crystal; symmetry; theory; remark; formation energy from the elements [eV per atom]
Hg₂ZnTeSe₂; Cmc2₁, orthorhombic; PBEsol+D3; doubtful: it includes the strain energy of another functional's geometry; -0.19
Ni₂PuSrP₂; P3̄m1, trigonal; r²SCAN; -; -1.06
AlAuAg₂; P4/mmm, tetragonal; RPA@r2SCAN; doubtful: it includes the strain energy of another functional's geometry; -0.05
Sn₂TiHfC₄; P3m1, trigonal; HSE06; -; 0.27